First-principles data

[GGA-PBEsol] AgLiCdSiSe3S in P1: unit cell volume (Z = 1) = 186.6 Å³, volume per atom = 23.32 Å³
[DFT-LDA] intermetallic YCuGa5 in P4/mmm: unit cell volume (Z = 1) = 118.8 Å³
[GGA-PBE] FeCoNi4B6 (iron cobalt nickel boride) in Cm: unit cell volume (24 atoms) = 191.9 Å³
[r2SCAN meta-GGA] orthorhombic palladium monogermanide: unit cell volume (8 atoms) = 129.1 Å³, volume per atom = 16.14 Å³
[GGA-PBEsol] intermetallic Co5Al in Amm2: unit cell volume = 128.9 Å³, number of atoms in the cell = 12
[BEEF-vdW] intermetallic ZrPdAg2 in I4/mmm: unit cell volume (Z = 2) = 146.5 Å³
[GGA-PBEsol] BaAlGeH in P3m1: unit cell volume (Z = 1) = 82.57 Å³
[r2SCAN meta-GGA] NaCaCdInBr6 in R3: unit cell volume (hexagonal axes) = 961.8 Å³, number of formula units Z = 3
[r2SCAN meta-GGA] λ-Ta2O5 in Pbam: unit cell volume (14 atoms) = 172.3 Å³, volume per atom = 12.31 Å³
[GGA-PBEsol] anti-CdCl2-type diyttrium carbide: unit cell volume (hexagonal axes) = 200.5 Å³, number of atoms in the cell = 9, volume per atom = 22.28 Å³
[GGA-PBEsol] A15 trichromium silicide: unit cell volume (8 atoms) = 89.03 Å³
[r2SCAN meta-GGA] Ba3Zn2Sc2As2O5 in I4/mmm: unit cell volume (28 atoms) = 499.2 Å³